First-principles data

Compound & Symmetry & measured & Method & Density [g/cc] & E$_{hull}$ (compound itself excluded from the hull) [meV/atom] & Cohesive energy per atom [eV/atom] \\
\hline
aluminium hydroxide (Al(OH)$_3$) & P1 & density 2.42 g/cm³ (nordstrandite); Al(OH)3 (P21/c): cohesive energy 716.42 kcal/mol (enthalpy of atomisation at 298.15 K) & r2SCAN+rVV10 & 2.60 & 24 & 4.66 \\